We ran r2SCAN+D4 on B6P (No. 166) and found that its formation energy is -0.33 eV per atom. In experiments on B6P (R-3m), the formation enthalpy is -0.19204 eV/atom (298 K, from white phosphorus; uncertainty up to 25 kcal/mol; assumed Debye temperature used, vapour equilibrium).

We ran MACE-MPA-0 (machine-learned potential) on AgAl2Se3I (Cm) and found that its shear modulus (Hill average) is 14.07 GPa, its Young's modulus (Hill average) is 36.46 GPa, its Poisson's ratio (Hill average) is 0.296, its longitudinal speed of sound in a polycrystal is 3.338 km/s, its transverse speed of sound in a polycrystal is 1.798 km/s and its elastic Debye temperature is 195.3 K.

We ran DFT (r2SCAN) on Al3MgY4 (No. 123) and found that its elastic constant (C11) is 136 GPa, its elastic constant (C12) is -1.9 GPa, its elastic constant (C13) is 49.6 GPa, its elastic constant (C33) is 83.6 GPa, its elastic constant (C44) is 69.4 GPa and its elastic constant (C66) is 17.8 GPa.

We ran DFT (r2SCAN) on RhEr2Si3 (No. 194) and found that its interband ε2 (0.5 eV) is 29, its interband ε2 (0.75 eV) is 28, its interband ε2 (1 eV) is 26, its interband ε2 (1.25 eV) is 17, its interband ε2 (1.5 eV) is 19 and its interband ε2 (2 eV) is 23.